First-principles data

| Compound | Space group | Method | Result |
|---|---|---|---|
| PbRuAs2 | R3m | PBEsol | volume of the conventional unit cell (hexagonal axes, 12 atoms) 298.5 Å³ |
| MoRuB4 | Pmmn | r²SCAN | volume of the conventional unit cell (Z = 2) 109.6 Å³; volume per atom 9.130 Å³ |